crystal; method; highest mode slope [cm-1/GPa]; highest mode Gruneisen parameter; least Gruneisen parameter of modes from 50 cm-1; bulk modulus [GPa]
marcasite-type cobalt diantimonide; r2SCAN; 4.7; 1.95; 0.8; 104